{"formula": "Bi2Cu", "sg": "#12", "xc": "r²SCAN+rVV10", "⟨V_Bader⟩(Cu) [Å^3]": 14.3, "⟨V_Bader⟩(Bi) [Å^3]": 29.8}
{"formula": "molybdenum(IV) selenide (MoSe2)", "sg": "#187", "xc": "r²SCAN+rVV10", "⟨V_Bader⟩(Mo) [Å^3]": 13.8, "⟨V_Bader⟩(Se) [Å^3]": 25.0}